Calculated properties

cubic NPdTi3 in Pm-3m, cubic; r2SCAN; partial DOS of Ti 3d states at E_F per eV and Ti atom: 0.57; partial DOS of Pd 4d states at E_F per eV and Pd atom: 0.21; partial DOS of N 2p states at E_F per eV and N atom: 0.023
tetragonal Al2TaZn in I4/mmm, tetragonal; HSE12s; theoretical band gap: 0.00 eV